Crystal  Space group  Case  Method  Linear specific heat coefficient γ [mJ/(mol K²)]  experimental value
WC-type CMo  -  -2% uniaxial strain along [1-100]  PBEsol+DMFT  1.010  unstrained CMo (phase not stated): Sommerfeld coefficient 4.4 mJ/(mol K²) (nearly stoichiometric, composition closest to 1:1)
CMn2  I4/mcm  on the lattice of Mn2B  PBEsol+DMFT  18.801  -
TiNiAs  Pnma  -  PBEsol+DMFT  6.042  -
Co2InNi2Sb2Sn  Pmm2  -  PBEsol+DMFT  16.080  -
Ti5Ga3  I4/mcm  -  PBEsol+DMFT  36.856  -
CoNi5Ti  I4mm  -  PBEsol+DMFT  111.79  -
IrRuSr4  P4/mmm  -  PBEsol+DMFT  12.456  -
CrRuTaV  P4mm  -  PBEsol+DMFT  4.552  -
NbS  Pm-3m  -  PBEsol+DMFT  2.624  -
ordered W0.75Mo0.25  Pm-3n  -  PBEsol+DMFT  0.725  -
Al6CuFe6Mn3  C2  -  PBEsol+DMFT  69.57  -
AlCo4Hf3  R-3m  -  PBEsol+DMFT  38.712  -